Simulation summary

At the r2SCAN level, BaCaFeN2 [C2/m] shows a CV at 50 K of 25.0 J/(mol K), a CV at 100 K of 56.0 J/(mol K), a CV at 200 K of 90.5 J/(mol K), a CV at 298 K of 105.0 J/(mol K), a CV at 600 K of 119.0 J/(mol K) and a CV at 1000 K of 122.5 J/(mol K).
At the r2SCAN level, Zr6Co23 [Fm-3m, #225] shows a CV at 50 K of 125 J/(mol K), a CV at 100 K of 392 J/(mol K), a CV at 200 K of 609 J/(mol K), a CV at 298 K of 667 J/(mol K), a CV at 600 K of 708 J/(mol K) and a CV at 1000 K of 719 J/(mol K).
At the r2SCAN level, Cu2CdSnSeS3 [Cm, #8] shows a CV at 50 K of 68.0 J/(mol K), a CV at 100 K of 124.0 J/(mol K), a CV at 200 K of 171.2 J/(mol K), a CV at 298 K of 185.6 J/(mol K), a CV at 600 K of 196.0 J/(mol K) and a CV at 1000 K of 198.4 J/(mol K).
According to r2SCAN, Sc3AlN2 [P63/mmc, #194] has a CV at 50 K of 11.4 J/(mol K), a CV at 100 K of 45.0 J/(mol K), a CV at 200 K of 97.2 J/(mol K), a CV at 298 K of 120.6 J/(mol K), a CV at 600 K of 141.6 J/(mol K) and a CV at 1000 K of 146.4 J/(mol K).
At the r2SCAN level, La2O2S [P63/mmc] shows a CV at 50 K of 23.0 J/(mol K), a CV at 100 K of 60.0 J/(mol K), a CV at 200 K of 97.0 J/(mol K), a CV at 298 K of 110.0 J/(mol K), a CV at 600 K of 120.5 J/(mol K) and a CV at 1000 K of 123.5 J/(mol K).
According to r2SCAN, Mn2TiS4 [C2/m] has a CV at 50 K of 35.0 J/(mol K), a CV at 100 K of 92.4 J/(mol K), a CV at 200 K of 144.2 J/(mol K), a CV at 298 K of 159.6 J/(mol K), a CV at 600 K of 170.8 J/(mol K) and a CV at 1000 K of 172.9 J/(mol K).
According to r2SCAN, NiAsSe [P213, #198] has a CV at 50 K of 15.9 J/(mol K), a CV at 100 K of 44.4 J/(mol K), a CV at 200 K of 64.8 J/(mol K), a CV at 298 K of 69.9 J/(mol K), a CV at 600 K of 73.5 J/(mol K) and a CV at 1000 K of 74.4 J/(mol K).
According to r2SCAN, inverse spinel Zn2SnO4 [P4122, #91] has a CV at 50 K of 20.3 J/(mol K), a CV at 100 K of 56.7 J/(mol K), a CV at 200 K of 109.9 J/(mol K), a CV at 298 K of 137.2 J/(mol K), a CV at 600 K of 163.1 J/(mol K) and a CV at 1000 K of 170.1 J/(mol K).